DFT results

With r2SCAN, we obtain for LaN (F-43m) an electron DOS effective mass of 0.41 m_0, a conduction-band effective DOS at 300 K of 6.6e+18 cm^-3, a spacing of the two lowest CBs of 2.61 eV, a hole effective mass mh* of 1.1 m_0, a density-of-states mass md* for holes of 3.8 m_0 and a NV (300 K) of 1.9e+20 cm^-3.

Calculations on CsYZnTe2Se (Cmcm) with r²SCAN+rVV10 yield an electron DOS effective mass of 0.64 m_0, a conduction-band effective DOS at 300 K of 1.3e+19 cm^-3, a spacing of the two lowest CBs of 0.32 eV, a hole effective mass mh* of 0.50 m_0, a density-of-states mass md* for holes of 1.1 m_0 and a NV (300 K) of 3e+19 cm^-3.

With r²SCAN+rVV10, we obtain for Ag2HgGeTe2Se2 (C2) an electron DOS effective mass of 0.10 m_0, a conduction-band effective DOS at 300 K of 8.1e+17 cm^-3, a spacing of the two lowest CBs of 1.66 eV, a hole effective mass mh* of 0.58 m_0, a density-of-states mass md* for holes of 0.77 m_0 and a NV (300 K) of 1.7e+19 cm^-3.

Calculations on NaFeAs (P4/nmm) with r2SCAN yield an electron DOS effective mass of 2.8 m_0, a conduction-band effective DOS at 300 K of 1.2e+20 cm^-3, an energy distance to the next-lowest conduction band with the same spin orientation of 0.07 eV, a hole effective mass mh* of 0.90 m_0, a density-of-states mass md* for holes of 2.0 m_0 and a NV (300 K) of 7e+19 cm^-3.